compound  space group  case  method  remark  result  experimental value
GaN/AlN heterojunction, coherently strained to (10−10)-oriented Al0.4375Ga0.5625N  -  -  HSE06 with spin–orbit coupling  -  conduction band offset ΔEc (positive if lower in GaN) 1.175 eV; calculated bandgap of GaN 3.364 eV; calculated bandgap of AlN 5.424 eV  the interface of AlN with GaN: conduction band offset 1.45 eV (in size, (0001) face, AlN on GaN(0001), photoemission)
(100)-oriented Al3CaLaO7 surface  P2_1, No. 4  terminated by half a layer of La, with Ca beneath, from the bulk band edges  r2SCAN  -  VBM depth below vacuum 3.52 eV  -
AuHf  P4/nmm, No. 129  -  r2SCAN  -  phonon energy at which the cumulative resistivity at 77 K reaches 50% of its total 10 meV  -
Se4SnTe  C2/m, No. 12  free carriers (electrons)  r2SCAN with spin–orbit coupling  The undoped crystal's own electrons and holes change the coefficient by 10 μV/K or more up to 10¹⁸ per cm³ at 300 K, up to 10¹⁹ at 600 K and up to 10²⁰ at 900 K, and the second set's often at heavier doping and lower temperature too. Those values hang on the gap, and on giving electrons and holes the same relaxation time. r2SCAN usually makes a gap too narrow. HSE06 gives these bands a gap of 0.47 eV  Seebeck coefficient at 600 K and a carrier concentration of 1e+18 cm⁻³ -63 uV/K; Seebeck coefficient at 600 K and a carrier concentration of 1e+19 cm⁻³ -197 uV/K; Seebeck coefficient at 600 K and a carrier concentration of 1e+20 cm⁻³ -179 uV/K; Seebeck coefficient at 600 K and a carrier concentration of 1e+21 cm⁻³ -62 uV/K  -
In4S3Se  Pmn2_1, No. 31  -  HSE06 with spin–orbit coupling  -  Sa (undoped, 900 K) -617 uV/K; Seebeck coefficient along b at zero doping and T = 900 K -474 uV/K; undoped c-axis Seebeck coefficient at 900 K -531 uV/K  -
B10FeTh2  Pbam, No. 55  -  r2SCAN  metallic, and in good metals electrons carry most of the heat  Pugh ratio (K/G) 1.25; longitudinal sound velocity vL 7.52 km s⁻¹; transverse acoustic velocity 4.68 km s⁻¹; Debye-averaged speed of sound 5.16 km s⁻¹; T_Debye 709 K; minimum lattice thermal conductivity 2.0 W m-1 K-1  -
graţianite (Bi2MnS4)  -  300 K  r2SCAN  -  a-axis phonon thermal conductivity κph 1.2 W m-1 K-1; b-axis lattice thermal conductivity 2.1 W m-1 K-1; lattice thermal conductivity along [001] 0.70 W m-1 K-1  -
Ag2CaMg10  Fmmm, No. 69  -  r2SCAN  -  ρλ along the worst axis 13.6 ×10⁻¹⁶ Ω m²  -